DFT results

Within DFT (r2SCAN), YNi₃Si₂ (P6₃/mmc) is found to have a nearest neighbours (Ni–Si) of 2.26 Å, a nearest neighbours (Ni–Ni) of 2.51 Å and a nearest neighbours (Y–Si) of 3.00 Å.
Within DFT (r2SCAN), Y₄Ge₅Si₂ (P2/m) is found to have a nearest neighbours (Si–Si) of 2.33 Å, a nearest neighbours (Ge–Si) of 2.44 Å, a nearest neighbours (Ge–Ge) of 2.59 Å and a nearest neighbours (Y–Ge) of 2.93 Å.
Within DFT (r2SCAN), HfZr₂Pd₄Sb₄ (Pm) is found to have a nearest neighbours (Pd–Sb) of 2.60 Å, a nearest neighbours (Zr–Sb) of 2.82 Å and a nearest neighbours (Hf–Pd) of 2.94 Å.
Pt2AuAl4 (C2/m) was studied in DFT (r2SCAN), where its nearest neighbours (Pt–Al) equals 2.49 Å and its nearest neighbours (Au–Al) equals 2.70 Å.
Within DFT (r2SCAN), Sr₃Al₂MoO₉ (P3̄m1) is found to have a nearest neighbours (Al–O) of 1.85 Å, a nearest neighbours (Mo–O) of 1.92 Å and a nearest neighbours (Sr–O) of 2.63 Å.
Cu2NiIrO6 (R3) was studied in r²SCAN+U, where its nearest neighbours (Ir–O) equals 1.95 Å, its nearest neighbours (Cu–O) equals 1.97 Å and its nearest neighbours (Ni–O) equals 1.99 Å.
Within r²SCAN+rVV10, BaCeAgSe₂S (Cmcm) is found to have a nearest neighbours (Ag–S) of 2.59 Å, a nearest neighbours (Ag–Se) of 2.62 Å, a nearest neighbours (Ce–S) of 2.87 Å and a nearest neighbours (Ba–S) of 3.17 Å.
Within r²SCAN+rVV10, platinum triiodide (C2/c) is found to have a nearest neighbours (Pt–I) of 2.63 Å.
Within DFT (r2SCAN), Ag₂HgSiO₄ (Fmm2) is found to have a nearest neighbours (Si–O) of 1.63 Å, a nearest neighbours (Hg–O) of 2.13 Å and a nearest neighbours (Ag–O) of 2.31 Å.
Within r²SCAN+U, Ca₃Co₂O₇ (Cmc2₁) is found to have a nearest neighbours (Co–O) of 1.86 Å and a nearest neighbours (Ca–O) of 2.24 Å.
CsBiZn₂Br₈ (R3̄) was studied in r²SCAN+rVV10, where its nearest neighbours (Zn–Br) equals 2.32 Å, its nearest neighbours (Bi–Br) equals 2.87 Å and its nearest neighbours (Cs–Br) equals 3.87 Å.
Pb₄Te₃I₂ (C2/m) was studied in r²SCAN+rVV10, where its nearest neighbours (Pb–Te) equals 3.10 Å and its nearest neighbours (Pb–I) equals 3.29 Å.
Within r²SCAN+rVV10, BaCaIn₂I₆ (R3) is found to have a nearest neighbours (Ca–I) of 3.11 Å, a nearest neighbours (Ba–I) of 3.39 Å and a nearest neighbours (In–I) of 3.43 Å.
Within DFT (r2SCAN), YBi₃Ru₄O₁₄ (R3̄m) is found to have a nearest neighbours (Ru–O) of 1.99 Å, a nearest neighbours (Y–O) of 2.16 Å and a nearest neighbours (Bi–O) of 2.25 Å.
Within DFT (r2SCAN), GdAu2O4 (C2/c) is found to have a nearest neighbours (Au–O) of 2.01 Å and a nearest neighbours (Gd–O) of 2.41 Å.
CaLa₄P₅ (Immm) was studied in r²SCAN+rVV10, where its nearest neighbours (La–P) equals 2.96 Å and its nearest neighbours (Ca–P) equals 3.00 Å.
Ta4GaSi (P4/mcc) was studied in DFT (r2SCAN), where its nearest neighbours (Ga–Ga) equals 2.54 Å, its nearest neighbours (Si–Si) equals 2.54 Å and its nearest neighbours (Ta–Si) equals 2.61 Å.
Within DFT (r2SCAN), Fr₂AgF₄ (Cmce) is found to have a nearest neighbours (Ag–F) of 2.11 Å and a nearest neighbours (Fr–F) of 3.09 Å.
Within DFT (r2SCAN), YSc2Mg (P4/mmm) is found to have a nearest neighbours (Sc–Mg) of 3.16 Å and a nearest neighbours (Y–Sc) of 3.40 Å.
Within r²SCAN+rVV10, CsYSnCl₆ (P312) is found to have a nearest neighbours (Y–Cl) of 2.64 Å, a nearest neighbours (Sn–Cl) of 2.83 Å and a nearest neighbours (Cs–Cl) of 3.43 Å.
Within DFT (r2SCAN), YMgPt₂Ge₂ (P3̄m1) is found to have a nearest neighbours (Pt–Ge) of 2.49 Å, a nearest neighbours (Mg–Pt) of 2.86 Å and a nearest neighbours (Y–Ge) of 3.15 Å.
Within DFT (r2SCAN), langasite-type strontium niobium gallium silicate is found to have a nearest neighbours (Si–O) of 1.60 Å, a nearest neighbours (Ga–O) of 1.83 Å, a nearest neighbours (Nb–O) of 1.99 Å and a nearest neighbours (Sr–O) of 2.50 Å.
Zr₃Cu (Cmcm) was studied in DFT (r2SCAN), where its nearest neighbours (Zr–Cu) equals 2.71 Å.
Within DFT (r2SCAN), MnFeGe (Pnma) is found to have a nearest neighbours (Mn–Ge) of 2.53 Å and a nearest neighbours (Fe–Ge) of 2.57 Å.
Mn₄Al₃ (C2/m) was studied in DFT (r2SCAN), where its nearest neighbours (Mn–Mn) equals 2.65 Å and its nearest neighbours (Mn–Al) equals 2.67 Å.
Ba₃ZnGa₄ (Pmmn) was studied in DFT (r2SCAN), where its nearest neighbours (Zn–Ga) equals 2.59 Å and its nearest neighbours (Ba–Zn) equals 3.26 Å.
Sr₂Pd₅Ge₃ (Ibam) was studied in DFT (r2SCAN), where its nearest neighbours (Pd–Ge) equals 2.45 Å and its nearest neighbours (Sr–Pd) equals 3.21 Å.
Within DFT (r2SCAN), Pd2PtSb4 (C2/m) is found to have a nearest neighbours (Pd–Sb) of 2.64 Å and a nearest neighbours (Pt–Sb) of 2.71 Å.
La₃Al₂TiO₉ (C2/m) was studied in r²SCAN+U, where its nearest neighbours (Al–O) equals 1.87 Å, its nearest neighbours (Ti–O) equals 1.98 Å and its nearest neighbours (La–O) equals 2.68 Å.
Within DFT (r2SCAN), CoHf3S6 (R-3) is found to have a nearest neighbours (Co–S) of 2.48 Å and a nearest neighbours (Hf–S) of 2.55 Å.
Within DFT (r2SCAN), VRhSn (F4̄3m) is found to have a nearest neighbours (Rh–Sn) of 2.60 Å and a nearest neighbours (V–Rh) of 2.60 Å.
RbTi2Br6 (C2/m) was studied in r²SCAN+U+rVV10, where its nearest neighbours (Ti–Br) equals 2.61 Å and its nearest neighbours (Rb–Br) equals 3.35 Å.